[DFT-r2SCAN] LaRh4B [P6/mmm]: volume = 16 Å^3/atom
[r2SCAN+rVV10] C20H40Ag2N2O6S8 [P-1]: volume = 10 Å^3/atom
[DFT-PBEsol] Au2InZn3 [P-4m2]: volume = 19 Å^3/atom
[r2SCAN+rVV10] ZnBe2S3 [P61]: volume = 16 Å^3/atom